{"compound": "LiTl₂ZnScTe₄", "space_group": "R3m, No. 160", "method": "HSE06", "calculated E_g [eV]": 0.90}
{"compound": "NaGe₂N₃", "space_group": "Cmc2₁, No. 36", "system": "start: r²SCAN", "method": "G₀W₀@r2SCAN", "min. E_g^dir (G0W0, r2SCAN start) [eV]": 4.55, "G₀W₀/r²SCAN gap difference E_g(direct) − E_g(fundamental) [eV]": 0.16}